Calculated properties

formula	space group	method	theoretical E_g^dir (G0W0+SOC) [eV]	theoretical ΔE_g (direct minus fundamental, SOC-corrected G0W0) [eV]
Cd₄ZnS₅	I4̄	G0W0@r2SCAN (with r2SCAN's spin-orbit coupling added)	2.52	0.00
Mg₃HgTe₄	P4̄3m	G0W0@r2SCAN (with r2SCAN's spin-orbit coupling added)	2.20	0.00